First-principles data

Formula	Space group	Theory	Result
BiSb3Te6	Cm	HSE06+D3(BJ)	cell volume V (20 atoms) 630.1 Å³
Sr3Cd2O5	Immm	r2SCAN meta-GGA	cell volume V (20 atoms) 324.1 Å³
Ca3Y2Sb4	P212121	r2SCAN meta-GGA	cell volume V 1081 Å³; number of atoms in the cell 36; volume per atom 30.03 Å³
CuZn2GaO4	Pmn21	r2SCAN meta-GGA	cell volume V 189.0 Å³; number of atoms in the cell 16
YVN2Br2	R3m	PBE+D3(BJ)	cell volume V (hexagonal axes, 18 atoms) 322.9 Å³
LiNa2F4	Fd-3m	DFT-LDA	cell volume V (56 atoms) 674.3 Å³
PrZn3WN5	P21	r2SCAN meta-GGA	cell volume V (Z = 8) 1078 Å³
Nb4Au	I4/m	r2SCAN meta-GGA	cell volume V 179.1 Å³; number of formula units Z 2